DFT results

Crystal & Space group & Theory & Result \\
\hline
Ni3Ir & Cmmm & DFT (r2SCAN) & ΔE$_{hull}$ 25 meV/atom; atomization energy per atom 5.26 eV atom⁻¹; DOS at the Fermi level 1.00 per eV per atom; bare linear specific-heat coefficient γ$_b$ 9.44 mJ/(mol K²); volumetric mass density 13.07 g/cc; formation energy E$_f$ calculated with spin–orbit coupling (SOC) 0.006 eV atom⁻¹ \\
MgPa$_8$S$_{17}$ & C2/m & DFT (r2SCAN) & ΔE$_{hull}$ 0.0 meV/atom; atomization energy per atom 5.87 eV atom⁻¹; DOS at the Fermi level 0.33 per eV per atom; bare linear specific-heat coefficient γ$_b$ 20.0 mJ/(mol K²); volumetric mass density 6.81 g/cc; formation energy E$_f$ calculated with spin–orbit coupling (SOC) -1.911 eV atom⁻¹ \\
CuFMnO$_3$ & Imma & r²SCAN+U & ΔE$_{hull}$ 93 meV/atom; DOS at the Fermi level 0.04 per eV per atom; bare linear specific-heat coefficient γ$_b$ 0.60 mJ/(mol K²); volumetric mass density 5.38 g/cc \\
Bi$_2$CsNaRb$_4$ & P$\bar{6}$m2 & r²SCAN+rVV10 & ΔE$_{hull}$ 68 meV/atom; atomization energy per atom 1.74 eV atom⁻¹; DOS at the Fermi level 0.09 per eV per atom; bare linear specific-heat coefficient γ$_b$ 1.68 mJ/(mol K²); volumetric mass density 3.93 g/cc; formation energy E$_f$ calculated with spin–orbit coupling (SOC) -0.446 eV atom⁻¹ \\
BPd$_4$Pt$_2$Y$_2$ & P4/mmm & DFT (r2SCAN) & ΔE$_{hull}$ 56 meV/atom; atomization energy per atom 5.59 eV atom⁻¹; DOS at the Fermi level 0.32 per eV per atom; bare linear specific-heat coefficient γ$_b$ 6.75 mJ/(mol K²); volumetric mass density 11.34 g/cc; formation energy E$_f$ calculated with spin–orbit coupling (SOC) -0.880 eV atom⁻¹ \\
AlGa$_3$Sc$_3$ & C2/m & DFT (r2SCAN) & ΔE$_{hull}$ 37 meV/atom; atomization energy per atom 4.09 eV atom⁻¹; DOS at the Fermi level 0.52 per eV per atom; bare linear specific-heat coefficient γ$_b$ 8.61 mJ/(mol K²); volumetric mass density 4.60 g/cc \\
GaLiPd$_3$ & Cmcm & DFT (r2SCAN) & ΔE$_{hull}$ 0.0 meV/atom; atomization energy per atom 3.95 eV atom⁻¹; DOS at the Fermi level 0.25 per eV per atom; bare linear specific-heat coefficient γ$_b$ 2.95 mJ/(mol K²); volumetric mass density 9.56 g/cc \\
Mn$_{10}$N$_8$Ni & C2/m & DFT (r2SCAN) & ΔE$_{hull}$ 55 meV/atom; atomization energy per atom 4.46 eV atom⁻¹; DOS at the Fermi level 0.33 per eV per atom; bare linear specific-heat coefficient γ$_b$ 14.8 mJ/(mol K²); volumetric mass density 6.27 g/cc \\